Calculated properties

Q: What does r²SCAN+rVV10 give for HfBBr (space group P-3m1)?
A: The density is 9.02 g/cm³, the cohesive energy is 6.00 eV/atom and the states at Fermi level is 0.251 per eV per atom.

Task: estimate the HSEsol result for Cs2CuSb (space group P3_121).
Answer: formation energy -0.3 eV/atom

Q: What does r2SCAN give for LiSiS (space group P-3m1)?
A: The mean surface energy of the equilibrium shape is 0.36 J/m², the share of the equilibrium shape on its main form of face is 69 %, the flatness of the equilibrium shape is 3.94, the elongation of the equilibrium shape is 1, the sphericity of the equilibrium shape is 0.67 and the formation energy of a 5 nm particle is -0.831 eV per atom.

Task: estimate the r²SCAN+rVV10 result for Pt4CuBi4 (space group P-6m2).
Answer: volume 21 Å³/atom